CuK4O2RbS in No. 123; MACE-MPA-0 (machine-learned potential); softest optical mode frequency at q = 0 (negative if unstable): 35.80 1/cm